beta-lithium boron nitride, p-type conduction
functional: r²SCAN + SOC
Seebeck coefficient α for a doping density of 1e+18/cm³ at 600 K: 730 μV/K
Seebeck coefficient α for a doping density of 1e+19/cm³ at 600 K: 531 μV/K
Seebeck coefficient α for a doping density of 1e+20/cm³ at 600 K: 334 μV/K
Seebeck coefficient α for a doping density of 1e+21/cm³ at 600 K: 151 μV/K

Zn₂MoO₄(TeO₃) in P2₁, conduction electrons
functional: r²SCAN + SOC
Seebeck coefficient α for a doping density of 1e+18/cm³ at 600 K: -742 μV/K
Seebeck coefficient α for a doping density of 1e+19/cm³ at 600 K: -543 μV/K
Seebeck coefficient α for a doping density of 1e+20/cm³ at 600 K: -348 μV/K
Seebeck coefficient α for a doping density of 1e+21/cm³ at 600 K: -167 μV/K

C₁₁H₉CuIN₃O in P-1, p-type conduction
functional: HSE06 + SOC
remark: The holes are so heavy that they may hop rather than move in bands, which the calculation assumes
Seebeck coefficient α for a doping density of 1e+18/cm³ at 600 K: 746 μV/K
Seebeck coefficient α for a doping density of 1e+19/cm³ at 600 K: 548 μV/K
Seebeck coefficient α for a doping density of 1e+20/cm³ at 600 K: 348 μV/K
Seebeck coefficient α for a doping density of 1e+21/cm³ at 600 K: 141 μV/K

Li₈TaNb₇O₂₄ in R3, conduction electrons
functional: HSE06 + SOC
Seebeck coefficient α for a doping density of 1e+18/cm³ at 600 K: -806 μV/K
Seebeck coefficient α for a doping density of 1e+19/cm³ at 600 K: -608 μV/K
Seebeck coefficient α for a doping density of 1e+20/cm³ at 600 K: -410 μV/K
Seebeck coefficient α for a doping density of 1e+21/cm³ at 600 K: -218 μV/K

Ba₃Si₂B₆O₁₆ in P-1, p-type conduction
functional: HSE06 + SOC
remark: The holes are so heavy that they may hop rather than move in bands, which the calculation assumes
Seebeck coefficient α for a doping density of 1e+18/cm³ at 600 K: 810 μV/K
Seebeck coefficient α for a doping density of 1e+19/cm³ at 600 K: 611 μV/K
Seebeck coefficient α for a doping density of 1e+20/cm³ at 600 K: 413 μV/K
Seebeck coefficient α for a doping density of 1e+21/cm³ at 600 K: 214 μV/K

La₂ZnSnS₅ in Cmc2₁, p-type conduction
functional: HSE06 + SOC
Seebeck coefficient α for a doping density of 1e+18/cm³ at 600 K: 635 μV/K
Seebeck coefficient α for a doping density of 1e+19/cm³ at 600 K: 438 μV/K
Seebeck coefficient α for a doping density of 1e+20/cm³ at 600 K: 248 μV/K
Seebeck coefficient α for a doping density of 1e+21/cm³ at 600 K: 96 μV/K

HoB₂C₂ in P4/mbm, p-type conduction
functional: hybrid DFT (HSE06)
Seebeck coefficient α for a doping density of 1e+18/cm³ at 600 K: -9 μV/K
Seebeck coefficient α for a doping density of 1e+19/cm³ at 600 K: -9 μV/K
Seebeck coefficient α for a doping density of 1e+20/cm³ at 600 K: -9 μV/K
Seebeck coefficient α for a doping density of 1e+21/cm³ at 600 K: -10 μV/K